DFT (r2SCAN) run on Cr1 Si1 Zr1 (P4/nmm, #129) finished: E above hull = 0.0 meV per atom, atomization energy per atom = 5.27 eV/atom, total DOS at the Fermi energy = 0.38 per eV per atom, unenhanced Sommerfeld coefficient γ = 2.67 mJ/(mol K²), density ρ = 5.72 g/cm3
DFT (r2SCAN) run on Al1 La1 Rh1 (Pnma, #62) finished: E above hull = 0.0 meV per atom, atomization energy per atom = 5.19 eV/atom, total DOS at the Fermi energy = 0.54 per eV per atom, unenhanced Sommerfeld coefficient γ = 3.78 mJ/(mol K²), density ρ = 7.09 g/cm3
DFT (r2SCAN) run on Co1 Pt5 (C2/m, #12) finished: E above hull = 31 meV per atom, atomization energy per atom = 5.59 eV/atom, total DOS at the Fermi energy = 1.01 per eV per atom, unenhanced Sommerfeld coefficient γ = 14.34 mJ/(mol K²), density ρ = 19.39 g/cm3, formation enthalpy with spin-orbit coupling = -0.059 eV/atom
DFT (r2SCAN) run on In3 Ir1 Sr1 (P2₁/m, #11) finished: E above hull = 49 meV per atom, atomization energy per atom = 3.67 eV/atom, total DOS at the Fermi energy = 0.44 per eV per atom, unenhanced Sommerfeld coefficient γ = 5.20 mJ/(mol K²), density ρ = 8.33 g/cm3, formation enthalpy with spin-orbit coupling = -0.446 eV/atom
r2SCAN+U run on Ga1 Mn2 O9 Sr3 (P3̄m1, #164) finished: E above hull = 51 meV per atom, total DOS at the Fermi energy = 0.21 per eV per atom, unenhanced Sommerfeld coefficient γ = 7.5 mJ/(mol K²), density ρ = 5.75 g/cm3
DFT (r2SCAN) run on Pd3Sb2Se2 (C2/m) finished: E above hull = 80 meV per atom, atomization energy per atom = 3.56 eV/atom, total DOS at the Fermi energy = 0.28 per eV per atom, unenhanced Sommerfeld coefficient γ = 4.62 mJ/(mol K²), density ρ = 8.06 g/cm3, formation enthalpy with spin-orbit coupling = -0.352 eV/atom
r2SCAN+rVV10 run on Mg4 Se3 Te1 (R3m, #160) finished: molar heat capacity at constant volume at 50 K = 60.8 J/(mol K), molar heat capacity at constant volume at 100 K = 116.8 J/(mol K), molar heat capacity at constant volume at 200 K = 168.8 J/(mol K), molar heat capacity at constant volume at 298 K = 184.0 J/(mol K), molar heat capacity at constant volume at 600 K = 195.2 J/(mol K), molar heat capacity at constant volume at 1000 K = 198.4 J/(mol K)
PBEsol, quasi-harmonic to first order, at constant pressure, with the electrons' part, if any run on Ti6PdAu (Pm-3) finished: isobaric heat capacity Cp at 300 K (PBEsol) = 196.0 J/(mol K)
DFT (r2SCAN) run on Zr2CuAu (Pmma) finished: E above hull = 45 meV per atom, atomization energy per atom = 5.02 eV/atom, total DOS at the Fermi energy = 0.56 per eV per atom, unenhanced Sommerfeld coefficient γ = 5.28 mJ/(mol K²), density ρ = 9.79 g/cm3, formation enthalpy with spin-orbit coupling = -0.363 eV/atom
harmonic phonons in HSE06 (as a correction to r2SCAN's) run on Cu2 S2 Si1 Te2 Zn1 (C2, #5) finished: vibrational entropy at 298 K (HSE06) = 272.0 J/(mol K), HSE06 harmonic constant-volume heat capacity CV at 298 K = 183.2 J/(mol K), high-to-low edge ratio of the lowest-lying vibrational band gap with the HSE06 hybrid functional (1 for a gapless spectrum) = 1.06, highest zone-centre mode wavenumber from HSE06 neglecting LO/TO splitting = 481 cm^-1, frequency of the most unstable phonon mode in HSE06 (negative, or 0 if all modes are stable) = 0 cm^-1, lowest HSE06 optical phonon frequency at Γ (negative if imaginary) = 66 cm^-1
r2SCAN+rVV10 run on Ca1 Se3 Ti1 (P6₃/mmc, #194) finished: E above hull = 290 meV per atom, atomization energy per atom = 4.47 eV/atom, total DOS at the Fermi energy = 0.30 per eV per atom, unenhanced Sommerfeld coefficient γ = 3.55 mJ/(mol K²), density ρ = 4.56 g/cm3
DFT (r2SCAN) run on Ge4 Sr5 (C2/m, #12) finished: E above hull = 34 meV per atom, atomization energy per atom = 3.38 eV/atom, total DOS at the Fermi energy = 0.27 per eV per atom, unenhanced Sommerfeld coefficient γ = 5.76 mJ/(mol K²), density ρ = 4.42 g/cm3